- Ac2Au2Pb(201) surface [P4/mbm], slab: large: RPBE ΔE_ads(OH) at the RPBE level -1.64 eV
- BaPt2Zn9 [I41/amd], (110) surface: RPBE ΔE_ads(OH) at the RPBE level -0.76 eV, ΔE_Cl (RPBE) -1.63 eV, relative adsorption energy E_ad(Cl) − E_ad(OH) at the RPBE level -0.869 eV